Computed values

Q: What does r2SCAN give for ErCo2B2 [I4/mmm]?
A: The highest phonon energy is 79 meV.

Task: estimate the r2SCAN result for BaZnSn [P63/mmc].
Answer: highest phonon energy 22 meV

Task: estimate the PBEsol+SOC result for ZrTaC2 [R-3m].
Answer: highest phonon energy 86 meV

Q: What does r2SCAN give for Ta2C [Pnnm]?
A: The highest phonon energy is 91 meV.

Q: What does PBEsol on HSE06 bands+SOC give for p-type carriers in GaAlN2 [Pmc21]?
A: The highest phonon energy is 105 meV.

Task: estimate the r2SCAN result for SrIrGa6 [P4/mmm].
Answer: highest phonon energy 30 meV